Computed values

1. SrMgGe in Pnma: GGA-PBE net magnetic moment μ 0.00 μB per atom
2. Er4HgSn4Se11 in C2/m: GGA-PBEsol volume 26.1 A^3/atom
3. KLuP2S6 in P312: r2SCAN, harmonic lowest Γ-point optical phonon frequency (r2SCAN, negative if imaginary) 52 1/cm, largest vibrational wavenumber at the Brillouin-zone centre (r2SCAN, LO shift omitted) 571 1/cm, r2SCAN minimum phonon frequency ω_min over cell-doubling modes (< 0 if imaginary) 24 1/cm, r²SCAN minimum phonon frequency (negative if imaginary, otherwise set to 0) 0 1/cm, r²SCAN maximum phonon frequency ω_max 610 1/cm, average phonon frequency (r2SCAN) 244 1/cm
4. 2H-SiC in P6_3mc, ε_[0001] = -2.4%, uniaxial: PBE0@PBE calculated E_g 3.86 eV; vs lab value: unstrained SiC (2H, P63mc): band gap = 3.2 eV